DFT results

Ra₂CePtO₆ [#225] was studied in r²SCAN, where its mean atoms-in-molecules (AIM) basin volume for Ra equals 25.1 Å3, its mean atoms-in-molecules (AIM) basin volume for Ce equals 14.9 Å3, its mean atoms-in-molecules (AIM) basin volume for Pt equals 12.3 Å3 and its mean atoms-in-molecules (AIM) basin volume for O equals 12.8 Å3.
Sn₂SiS₄ [#14] was studied in r2SCAN+rVV10, where its mean atoms-in-molecules (AIM) basin volume for Sn equals 25.4 Å3, its mean atoms-in-molecules (AIM) basin volume for Si equals 5.5 Å3 and its mean atoms-in-molecules (AIM) basin volume for S equals 30.0 Å3.
Within r²SCAN, Ni₄PtZn₅ [#123] is found to have a mean atoms-in-molecules (AIM) basin volume for Ni of 12.2 Å3, a mean atoms-in-molecules (AIM) basin volume for Pt of 17.5 Å3 and a mean atoms-in-molecules (AIM) basin volume for Zn of 11.0 Å3.
Zr₁₀In₃Sb₃ [#189] was studied in r²SCAN, where its mean atoms-in-molecules (AIM) basin volume for Zr equals 18.6 Å3, its mean atoms-in-molecules (AIM) basin volume for In equals 28.2 Å3 and its mean atoms-in-molecules (AIM) basin volume for Sb equals 30.7 Å3.